monoclinic Tl3Bi2PuSe6 [C2/m] by r²SCAN+rVV10 => formation energy per atom -0.8 eV per atom
triclinic C26H16F8P2 [P-1] by r²SCAN+rVV10 => occupation n_2p per C atom 2.7, centroid of the occupied C 2p PDOS (E_VBM = 0) -5.43 eV, occupation n_1s per H atom 0.7, centroid of the occupied H 1s PDOS (E_VBM = 0) -6.24 eV, occupation n_3p per P atom 2.8, centroid of the occupied P 3p PDOS (E_VBM = 0) -3.09 eV
MgSnAsP [I212121], Sb on Sn's site, in the growth that favours it most by r²SCAN+rVV10 with HSE06 band edges => E_f(q = +1, EF = E_VBM) 0.12 eV, E_f(q = 0, EF = E_VBM) 1.44 eV, E_f(q = -1, EF = E_VBM) 3.14 eV
tetragonal Au5Ag4(100) slab [I4/mmm], 8.6 Å film by PET-OMat-S (machine-learned potential) => surface energy 0.9 J m-2
tetragonal NaInGeSe4 [I-4] by r²SCAN+rVV10 => occupation n_5s per In atom 1.0, centroid of the occupied In 5s PDOS (E_VBM = 0) -5.47 eV, occupation n_5p per In atom 1.6, occupation n_4s per Ge atom 1.3, centroid of the occupied Ge 4s PDOS (E_VBM = 0) -9.03 eV, occupation n_4p per Ge atom 2.3
monoclinic SrCuN [C2/c] by DFT (r2SCAN) => average Bader volume of Sr 19.0 Å³, average Bader volume of Cu 18.4 Å³, average Bader volume of N 16.6 Å³
orthorhombic Na5CrCl8 [Cmmm] by r²SCAN+U+rVV10 => electron effective mass for density of states calculations 6.4 mₑ, effective conduction band density of states (300 K) 4e+20 cm^-3, separation between the lowest conduction band and the next one of the same spin 0.00 eV, energy distance to the bottom of the conduction band of opposite spin 1.35 eV, hole mass 15 mₑ, hole density-of-states effective mass 7.7 mₑ
TiCoNi2 [P4/mmm] by r²SCAN+SOC => N(E) within ~0.2 eV of EF 0.462 states/eV per atom, largest on-site spin moment 0.882 μ_B, maximum on-site orbital magnetic moment (absolute value) 0.033 μ_B
rhombohedral In4Te2SeS [R3m] by r²SCAN+rVV10 => formation energy per atom -0.5 eV per atom
rhombohedral NaIrSe2 [R3m] by evGW0@r²SCAN => computed minimum direct energy gap 1.446 eV
rhombohedral Hf2S3 [R-3] by DFT (r2SCAN) => ratio of absorption cross-section to particle volume for a small sphere suspended in water at wavelengths of 400 to 700 nm 21 μm²/μm³, ratio of absorption cross-section to particle volume for a small sphere suspended in water at wavelengths of 700 to 1350 nm 10 μm²/μm³
AgZn3 [P-4m2], (001) surface by DFT (r2SCAN) => surface energy 1.0 J m-2
orthorhombic YPd6Cu5 [Cmmm] by DFT (r2SCAN) => perceptual lightness L* 79, color coordinate a* 0.00, color parameter b* -1, CIELAB chroma 1
SrBi2Se4 [Cmcm] by r²SCAN+rVV10 => second-order elastic constant C44 15.2 GPa, second-order elastic constant C55 19.0 GPa, second-order elastic constant C66 39.1 GPa
cubic NbPtCu4 [F-43m] by PET-OMat-S (machine-learned potential) => lowest zone-center optical phonon frequency (negative if imaginary) 87.69 cm-1
tetragonal MgZnS2 [I-42d], at 3 GPa by DFT (r2SCAN) (remark: without LO-TO splitting) => top zone-centre optical mode 380 cm-1
wurtzite BeO [P63mc], lithium substituting for beryllium neighboring interstitial hydrogen (Li_Be–H_i) by PBE0 => E_bind (isolated defects minus complex) for Li_Be^{0} + H_i^{+} → (Li_Be–H_i)^{+} 0.41 eV, E_bind (isolated defects minus complex) for Li_Be^{-} + H_i^{+} → (Li_Be–H_i)^{0} 1.17 eV, E_bind (isolated defects minus complex) for Li_Be^{-} + H_i^{-} → (Li_Be–H_i)^{2-} -0.44 eV
monoclinic Sr3O2Cl2 [C2/m] by hybrid DFT (HSE06) => computed energy gap 4.3 eV
rhombohedral AgYTe2 [R3m] by HSE06+D3(BJ) => formation energy per atom -0.8 eV per atom
trigonal Hg2ZnS3 [P3m1] by r²SCAN+SOC (remark: The undoped crystal's own electrons and holes change the coefficient by 10 μV/K or more up to 10¹⁹ per cm³ at 600 K and up to 10¹⁹ at 900 K, and the second set's often at heavier doping and lower temperature too. Those values, of which some even have their sign reversed, hang on the gap, and on giving electrons and holes the same relaxation time. r2SCAN usually makes a gap too narrow. HSE06 gives these bands a gap of 0.97 eV) => intrinsic Seebeck coefficient along the a axis at 300 K -436 μV/K, intrinsic Seebeck coefficient along the a axis at 600 K -204 μV/K, intrinsic Seebeck coefficient along the a axis at 900 K -134 μV/K, intrinsic Seebeck coefficient along the c axis at 300 K -549 μV/K, intrinsic Seebeck coefficient along the c axis at 600 K -293 μV/K, intrinsic Seebeck coefficient along the c axis at 900 K -220 μV/K
SrCaAuSb [F-43m] by r²SCAN+SOC => r2SCAN-calculated gap including spin-orbit effects 0.44 eV
tetragonal MgAg3Zn2 [P4/mmm] by DFT (r2SCAN) => Drude plasma frequency 8.37 eV, √⟨v_F²⟩ 13.4 ×10⁵ m/s, ρ·λ 9.63 ×10⁻¹⁶ Ω m², minimum plasma energy ħω_p 7.35 eV, highest plasma frequency ωp in any direction 8.84 eV, figure of merit ρλ along the optimal transport axis 8.75 ×10⁻¹⁶ Ω m²
SnGe4SSe4 [R3m], -3% uniaxial strain along [0001], other dimensions held by SevenNet-l3i5 (machine-learned potential) => lowest zone-center optical phonon frequency (negative if imaginary) 36.41 cm-1
Sn0.37In0.31Si0.23Hf0.09O1.845 glass by r²SCAN+rVV10 (remark: a learned potential made the glass; this method failed its lab check; its conductivities tend to be low) => κAF(100 K) 0.385 W/m-K, κAF(150 K) 0.506 W/m-K, κAF(200 K) 0.589 W/m-K, κAF(250 K) 0.647 W/m-K, κAF(400 K) 0.738 W/m-K, κAF(500 K) 0.767 W/m-K
Sn3TeS3Se2 [Cm] by rVV10 => lowest zone-center optical phonon frequency (negative if imaginary) 44.44 cm-1
orthorhombic BaS2 [Immm] by DFT (LDA) => formation energy per atom -1.5 eV per atom
tetragonal ScZrAs2 [I41/amd] by DFT (r2SCAN) => Sc 3d contribution to N(EF) in states per eV per Sc atom 0.39, Zr 4d contribution to N(EF) in states per eV per Zr atom 0.90, As 4s contribution to N(EF) in states per eV per As atom 0.005, As 4p contribution to N(EF) in states per eV per As atom 0.11
orthorhombic RbZnAlAs2 [Cmme] by r²SCAN+rVV10 => average QTAIM charge of Rb 0.80 e, average QTAIM charge of Zn 0.39 e, average QTAIM charge of Al 2.02 e, average QTAIM charge of As -1.61 e
tetragonal BaTiO3, lanthanum substituting for titanium (La_Ti) by DD-RSH-CAM (remark: further charges may be stable; By its imaginary polar vibration the perfect crystal would distort at 0 K, and these numbers are for the undistorted form) => zero-phonon energy for electron capture at a centre of charge 0 3.28 eV, E_rel (e⁻ capture at q = 0) 1.31 eV, average phonon energy ⟨ħω⟩ for electron trapping at a defect of charge 0 57 meV, lower bound on the Huang–Rhys factor S for electron capture in charge state 0 23.0, classical barrier height Eb for radiationless electron capture at defect charge 0 0.74 eV, emission peak energy for radiative electron capture in charge state 0 1.97 eV
O0.6In0.4 glass, phosphorus substituting for indium (P_In), mean over sites by hybrid DFT (HSE06) (remark: this method failed its lab check; a learned potential made the glass; only 1 of 6 sites gave a value) => (2+/0) transition level above the valence band 2.55 eV
monoclinic Pd2Cu4Au3 [C2/m] by DFT (r2SCAN) => second-order elastic constant C11 216 GPa, second-order elastic constant C12 155 GPa, second-order elastic constant C13 121 GPa, second-order elastic constant C22 209 GPa, second-order elastic constant C23 133 GPa, second-order elastic constant C33 235 GPa
VW7(P2O7)8 [P-1] by r²SCAN+U => bulk modulus B 61 GPa